Sr2TiSnO6 (P4/mmm); optB88-vdW+U; unit cell volume (10 atoms): 130.4 Å³
AlB2P2As (Imm2); PBEsol; unit cell volume: 178.7 Å³; number of formula units Z: 2
WC-type niobium mononitride (P-6m2); BLYP; unit cell volume (Z = 1): 23.09 Å³
orthorhombic zinc germanium dinitride (Pna21); r2SCAN; unit cell volume: 182.4 Å³; number of formula units Z: 4; volume per atom: 11.40 Å³
WMoSe4 (P21/m); PBE+D3(BJ); unit cell volume: 243.7 Å³; number of formula units Z: 2
In2BNAs2 (P3m1); PET-MAD-S 1.6 (machine-learned potential); unit cell volume (Z = 1): 113.1 Å³
Sr3InCrO6 (R-3c); r2SCAN+U; unit cell volume (hexagonal axes): 908.8 Å³; number of atoms in the cell: 66
LaRhBN (P4/nmm); rev-vdW-DF2; unit cell volume: 111.8 Å³; number of formula units Z: 2
LuAu2 (I4/mmm); r2SCAN; unit cell volume (6 atoms): 118.7 Å³
W2CGe (P63/mmc); PBEsol; unit cell volume (Z = 2): 105.2 Å³
InGa3P2As2 (P-4m2); PBEsol; unit cell volume (8 atoms): 180.8 Å³
rock-salt yttrium monoselenide (Fm-3m); r2SCAN; unit cell volume: 191.1 Å³; number of formula units Z: 4
orthorhombic tritantalum pentanitride; r2SCAN+rVV10; unit cell volume: 407.0 Å³; number of atoms in the cell: 32
Ba5Sb2Te5F6 (P4mm); rev-vdW-DF2; unit cell volume (18 atoms): 498.4 Å³
Ga5Sn (Cmmm); r2SCAN; unit cell volume: 235.6 Å³; number of atoms in the cell: 12; volume per atom: 19.63 Å³
TiTa2CN2 (P3m1); r2SCAN; unit cell volume: 64.40 Å³; number of formula units Z: 1
Ga2Sc2AlN5 (R3m); PET-OMat-S (machine-learned potential); unit cell volume (hexagonal axes, 30 atoms): 306.4 Å³
Y8InSb3Te4 (R-3m); r2SCAN; unit cell volume (hexagonal axes): 1435 Å³; number of formula units Z: 3; volume per atom: 29.89 Å³
ZrTiNi2Au2Al2 (P3m1); PBEsol; unit cell volume: 124.7 Å³; number of formula units Z: 1
Co2Ni3 (I4/mmm); PET-OMat-S (machine-learned potential); unit cell volume: 108.0 Å³; number of atoms in the cell: 10
YFe2GeC (Cmcm); r2SCAN; unit cell volume: 283.8 Å³; number of atoms in the cell: 20
AlB2-type titanium diboride (P6/mmm); LDA; unit cell volume (Z = 1): 24.63 Å³; volume per atom: 8.209 Å³
SrCu2SiTe4 (I222); PBEsol; unit cell volume (16 atoms): 441.7 Å³
Na2GeS3 (Cmc21); r2SCAN+rVV10; unit cell volume (24 atoms): 588.5 Å³; volume per atom: 24.52 Å³
hcp barium metal; PET-OMAD-S (machine-learned potential); unit cell volume (2 atoms): 116.7 Å³
Co2Pt2NiAl (C2/m); r2SCAN; unit cell volume: 155.8 Å³; number of formula units Z: 2
Cu3ZnGa2 (P4/mmm); PET-OMat-S (machine-learned potential); unit cell volume (6 atoms): 81.48 Å³
Ag4BrClF2 (Pmmn); r2SCAN; unit cell volume (16 atoms): 330.2 Å³
Sc3W2Si4 (P41212); r2SCAN; unit cell volume: 584.6 Å³; number of atoms in the cell: 36
SnSiO4 (P21); PBEsol; unit cell volume: 176.3 Å³; number of formula units Z: 2; volume per atom: 14.69 Å³
MgMn2NAs (Cmcm); r2SCAN (remark: doubtful: a missing or small moment may come from starting with too little spin, or none); unit cell volume (20 atoms): 241.9 Å³
CuMnVO4 (Cmcm); r2SCAN; unit cell volume: 318.9 Å³; number of formula units Z: 4; volume per atom: 11.39 Å³